Computed values

Within r2SCAN, monoclinic Cr₃Al₄Ga₄ (space group Cm, #8) is found to have a unit cell volume (Z = 2) of 302.4 Å³.
Within PBEsol, orthorhombic HfZr₃O₈ (space group Pmm2, #25) is found to have a unit cell volume (12 atoms) of 250.2 Å³.
Within r2SCAN+rVV10, cubic Lu₄C₃ (space group I4̄3d, #220) is found to have a unit cell volume (28 atoms) of 431.8 Å³.
tetragonal V₂Ir₃Zn (space group P4/mmm, #123) was studied in PBEsol, where its unit cell volume (6 atoms) equals 81.15 Å³.
orthorhombic SrAgIn (space group Imm2, #44) was studied in r2SCAN, where its unit cell volume (Z = 4) equals 330.6 Å³.
tetragonal Sc₆Au₄AlIn (space group I4/mmm, #139) was studied in vdW-DF3-opt2, where its unit cell volume (24 atoms) equals 472.6 Å³.
Within SevenNet-l3i5 (machine-learned potential), Cu2SiTe3 (space group Imm2) is found to have a unit cell volume (12 atoms) of 319.4 Å³.
tetragonal NaH₃ZnO₃ (space group P4₂bc, #106) was studied in PBEsol, where its unit cell volume (64 atoms) equals 603.1 Å³ and its volume per atom equals 9.424 Å³.